Simulation summary

HSE06 predicts that In2BP2As (Cm) has an average B-site bond length (4 nearest neighbors) of 2.097 Å.